Calculated properties

Compound & Space group & Theory & Result \\
\hline
ThOSe(001) (P4/nmm) on a PtF$_{4}$(100) (Fdd2) substrate & - & r2SCAN+rVV10 with HSE06 band edges & valence band step from PtF$_{4}$ to ThOSe 2.10 eV; conduction band step from PtF$_{4}$ to ThOSe 0.11 eV \\
EuHfSi2O7 & C2 & DFT (r2SCAN) & 5d-projected electron count per Eu site in the occupied bands 0.8; band center ε_5d − E$_{VBM}$ of occupied Eu states -7.14 eV; 4f-projected electron count per Eu site in the occupied bands 6.9; band center ε_4f − E$_{VBM}$ of occupied Eu states -0.09 eV; 5d-projected electron count per Hf site in the occupied bands 1.6; band center ε_5d − E$_{VBM}$ of occupied Hf states -7.85 eV \\